Calculated properties

Boltzmann equation in r2SCAN+rVV10 run on Cr3 Fe1 O12 Tb4 in P1̄, temperature: 300 (remark: without scattering by spins) finished: average lattice thermal conductivity at 300 K (r2SCAN+rVV10) = 8 W m-1 K-1, lattice contribution to the thermal conductivity along the least conducting axis at 300 K, calculated by solving the BTE with the r²SCAN functional = 7.83 W m-1 K-1, κ_L anisotropy (max/min) at 300 K from the r²SCAN phonon BTE = 1.06
Boltzmann equation in r2SCAN+rVV10 run on In1 N1 S2 Zn2 in Cmc2₁, temperature: 300 finished: average lattice thermal conductivity at 300 K (r2SCAN+rVV10) = 15.0 W m-1 K-1, lattice contribution to the thermal conductivity along the least conducting axis at 300 K, calculated by solving the BTE with the r²SCAN functional = 14.11 W m-1 K-1, κ_L anisotropy (max/min) at 300 K from the r²SCAN phonon BTE = 1.12, average phonon linewidth-to-frequency ratio at 300 K from the Boltzmann transport equation with r2SCAN = 1.00 %, wave-like tunneling fraction of the lattice thermal conductivity at 300 K from the Boltzmann transport equation with r2SCAN = 1.00 %
Boltzmann equation in r2SCAN+rVV10 run on As1 Ga1 Ge4 in P3m1, temperature: 300 finished: average lattice thermal conductivity at 300 K (r2SCAN+rVV10) = 43.6 W m-1 K-1, lattice contribution to the thermal conductivity along the least conducting axis at 300 K, calculated by solving the BTE with the r²SCAN functional = 41.36 W m-1 K-1, κ_L anisotropy (max/min) at 300 K from the r²SCAN phonon BTE = 1.08, average phonon linewidth-to-frequency ratio at 300 K from the Boltzmann transport equation with r2SCAN = 0.48 %, wave-like tunneling fraction of the lattice thermal conductivity at 300 K from the Boltzmann transport equation with r2SCAN = 0.36 %
Boltzmann equation in r2SCAN+rVV10 run on zinc-blende MgSe, temperature: 300 finished: average lattice thermal conductivity at 300 K (r2SCAN+rVV10) = 25.4 W m-1 K-1, lattice contribution to the thermal conductivity along the least conducting axis at 300 K, calculated by solving the BTE with the r²SCAN functional = 25.37 W m-1 K-1, κ_L anisotropy (max/min) at 300 K from the r²SCAN phonon BTE = 1.00, average phonon linewidth-to-frequency ratio at 300 K from the Boltzmann transport equation with r2SCAN = 0.69 %, wave-like tunneling fraction of the lattice thermal conductivity at 300 K from the Boltzmann transport equation with r2SCAN = 0.69 %